First-principles data

## MgP3O9 in Cc
DFT (r2SCAN) results
distance to the next valence band of its spin: 0.00 eV
distance to the valence top of the other spin: 0.11 eV

## Rb2Ca2NpO6 in C2/m
DFT (r2SCAN) results
distance to the next valence band of its spin: 0.96 eV
distance to the valence top of the other spin: 0.82 eV

## Na2PbTcF8 in P2/m
DFT (r2SCAN) results
distance to the next valence band of its spin: 0.06 eV

## Tl2USnTe4 in P2/m
r2SCAN+rVV10 results
distance to the next valence band of its spin: 0.15 eV